DFT results

Calculations on CsCl-type LiAg [Pm-3m] with PBE yield a unit cell volume of 31.52 Å³ and a number of formula units Z of 1. With r²SCAN+rVV10, we obtain for Ta4Ni3 [P6/mmm] a unit cell volume of 101.0 Å³ and a number of atoms in the cell of 7. With HSE06, we obtain for AgSb3 [P4/mmm] (remark: doubtful: it relaxed to a cell whose proportions differ from the given one's by over 8%) a unit cell volume (Z = 1) of 99.53 Å³. With PBEsol+D3(BJ), we obtain for rock-salt NaF [Fm-3m] a unit cell volume (Z = 4) of 95.33 Å³ and a volume per atom of 11.92 Å³. With r2SCAN, we obtain for VMoC [Pna21] a unit cell volume (Z = 4) of 139.3 Å³. Calculations on Bi2CdFeO6 [R3] with r2SCAN yield a unit cell volume (hexagonal axes, 30 atoms) of 410.1 Å³. With r2SCAN, we obtain for LiNiSn [Pmmn] a unit cell volume (12 atoms) of 177.4 Å³. Calculations on Sr3HfSnO7 [I4mm] with MACE-MPA-0+D3(BJ) (machine-learned potential) yield a unit cell volume (24 atoms) of 348.9 Å³. Calculations on RhPd8Al [Cmmm] with PBE yield a unit cell volume of 300.2 Å³, a number of formula units Z of 2 and a volume per atom of 15.01 Å³. With LDA, we obtain for L10 FePt [P4/mmm] a unit cell volume of 26.15 Å³ and a number of formula units Z of 1. Calculations on Ga4AlBP4Sb2 [Cm] with r2SCAN yield a unit cell volume of 507.8 Å³ and a number of atoms in the cell of 24. Calculations on BaGa3SCl3 [Pm-3m] with r²SCAN+D3 yield a unit cell volume of 227.2 Å³ and a number of atoms in the cell of 8. With r2SCAN, we obtain for ZrTi2ZnC [P4/mmm] a unit cell volume of 78.30 Å³ and a number of atoms in the cell of 5. Calculations on CdPb2SnS4 [C2/m] with LDA yield a unit cell volume of 366.9 Å³, a number of formula units Z of 2 and a volume per atom of 22.93 Å³. With r2SCAN, we obtain for rhombohedral vanadium(III) oxide a unit cell volume (hexagonal axes) of 300.1 Å³ and a number of formula units Z of 6. With AM05, we obtain for Cs4RbCa2As3 [I4/mmm] a unit cell volume (Z = 2) of 767.8 Å³ and a volume per atom of 38.39 Å³. With r2SCAN, we obtain for CsVF3 [P63/mmc] a unit cell volume of 181.1 Å³ and a number of formula units Z of 2. With PBEsol, we obtain for Ni4AgCuSn2 [Pm] a unit cell volume of 108.3 Å³ and a number of atoms in the cell of 8. With PBEsol, we obtain for MgYCuAsP [Cm] a unit cell volume (Z = 4) of 385.6 Å³. With r2SCAN, we obtain for BaCaPb [Pnma] a unit cell volume of 467.1 Å³ and a number of atoms in the cell of 12. Calculations on body-centered cubic molybdenum with PBE yield a unit cell volume of 31.64 Å³ and a number of atoms in the cell of 2. Calculations on Li6AsO5I [F-43m] with vdW-DF2 yield a unit cell volume of 663.1 Å³ and a number of formula units Z of 4. Calculations on Fr2AuScBr2Cl4 [I4/mmm] with PBEsol yield a unit cell volume (Z = 2) of 629.1 Å³. With r2SCAN, we obtain for CoNi2Pt [P4/mmm] a unit cell volume of 48.04 Å³ and a number of formula units Z of 1. Calculations on RbLiZnO2 [C2/m] with r2SCAN yield a unit cell volume of 272.6 Å³ and a number of formula units Z of 4. Calculations on PbZnS2 [P3m1] with r2SCAN yield a unit cell volume of 104.8 Å³ and a number of atoms in the cell of 4. With PBEsol, we obtain for ScAu3O6 [P-1] a unit cell volume of 133.6 Å³ and a number of atoms in the cell of 10. With PET-OMAD-S (machine-learned potential), we obtain for dipotassium molybdate (K2MoO4) [Fd-3m] a unit cell volume (56 atoms) of 967.0 Å³. Calculations on HfZr2CN2 [Immm] with PBE yield a unit cell volume (Z = 2) of 147.7 Å³ and a volume per atom of 12.30 Å³. With B3LYP, we obtain for manganese phosphorus trisulfide (MnPS3) [C2/m] (remark: it relaxed far from the starting structure) a unit cell volume (Z = 4) of 718.6 Å³. With r²SCAN+rVV10, we obtain for chloroform (CHCl3) [Pnma] a unit cell volume of 387.2 Å³ and a number of atoms in the cell of 20. With rev-vdW-DF2, we obtain for PdV2Se6 [C2/m] a unit cell volume of 354.5 Å³ and a number of formula units Z of 2.